Calculated properties

NbMnRuZn (F4̄3m) / r²SCAN / mean Bader charge (Nb) 0.90 e / mean Bader charge (Mn) 0.26 e / mean Bader charge (Ru) -1.10 e / mean Bader charge (Zn) -0.06 e
Au₆Zn₈In (R3̄) / r²SCAN / mean Bader charge (Au) -0.84 e / mean Bader charge (Zn) 0.54 e / mean Bader charge (In) 0.72 e
InNb₆Te₃Se₅ (P6̄) / r²SCAN / mean Bader charge (In) 0.60 e / mean Bader charge (Nb) 1.12 e / mean Bader charge (Te) -0.73 e / mean Bader charge (Se) -1.02 e
NaCeCu₂Cl₈ (P1̄) / r²SCAN+U / mean Bader charge (Na) 0.89 e / mean Bader charge (Ce) 2.23 e / mean Bader charge (Cu) 0.88 e / mean Bader charge (Cl) -0.61 e
Bi₁₁Co₂O₂₀ (P1) / r²SCAN+U / mean Bader charge (Bi) 1.89 e / mean Bader charge (Co) 1.66 e / mean Bader charge (O) -1.21 e
V4Rh5Sb5 (I-4) / r²SCAN / mean Bader charge (V) 1.20 e / mean Bader charge (Rh) -1.08 e / mean Bader charge (Sb) 0.12 e
RaYbAgSe₃ (Cmcm) / r²SCAN+rVV10 / mean Bader charge (Ag) 0.15 e / mean Bader charge (Ra) 1.49 e / mean Bader charge (Yb) 1.74 e / mean Bader charge (Se) -1.13 e
SiF4 (I-43m) / r²SCAN+rVV10 / mean Bader charge (Si) 3.40 e / mean Bader charge (F) -0.85 e